First-principles data

AmO6Ra2Sn (Fm-3m, #225) was studied in r2SCAN, where its on-site magnetic moment m_Am equals 4.58 μ_B and its on-site magnetic moment m_O equals -0.03 μ_B.
Within PBEsol+SOC, Fe4MnNi4Pt3 (Pmmm, #47) is found to have a density of electronic states g(E) within roughly 0.4 eV on either side of the Fermi level of 0.949 states/eV per atom, a highest spin magnetic moment among all atomic sites of 3.344 μ_B and a maximum absolute m_orb over all atomic sites of 0.075 μ_B.
Within r²SCAN+rVV10, Ni2PdTe3 (P2_1/m, #11) is found to have a bare Drude plasma energy of 3.26 eV, a minimum principal-axis bare plasma energy ħω_p,min of 2.69 eV, an energy of the lowest plasmon mode of 17.20 eV, a −ε_1/ε_2 at 633 nm of 0.62, a solar absorptivity of the opaque material of 40 % and a visible light transmittance of a 10 nm film of 39 %.
Within r²SCAN+rVV10, C2HN3PbS (Pbca) is found to have an a-axis hole effective mass of 0.46 m_e, a hole effective mass along the c axis of 0.50 m_e and a m*_h,b of 11 m_e.
FrNbRb2Te4 (I-42m, #121) was studied in PBEsol, where its average electron effective mass equals 0.76 m_e.
Within r²SCANh, In16O32PdZn7 (P-43m, #215) is found to have an E_f of -1.70 eV per atom.
Within r²SCAN+rVV10, Cs3BS3 (P21/c) is found to have a rigidity modulus of 8.5 GPa, a Young's modulus of 22.0 GPa, a lateral contraction ratio ν of 0.29, a ρ of 3.70 g cm⁻³, a K of 16.2 GPa and a universal anisotropy index A^U of 0.98.
Cu2Ti3Zn3 (Immm, #71) was studied in r2SCAN, where its normalized volume derivative of the magnetic moment, (V/M)(dM/dV) equals 1.39 and its K equals 124 GPa.
Within r2SCAN, GaCr3S5 (P1) is found to have a 300 K effective density of valence-band states N_V of 3.4e+19 cm⁻³, a ΔE to next VB (same spin) of 0.18 eV and a depth of the opposite-spin valence-band top below the VBM of 0.15 eV.
Within r2SCAN, the (10-1) Bi8Lu7O32Ru surface (P1, #1) is found to have an E_vac − E_F of 4.70 eV.
Within r²SCAN+rVV10, C21H15N3O (P-1, #2) is found to have an average electron effective mass of 19.00 m_e.
Al2S8Zn5 (I-4m2, #119) was studied in r2SCAN, where its in-plane (ab) hole effective mass equals 1.9 m_e and its hole effective mass along the c axis equals 1.2 m_e.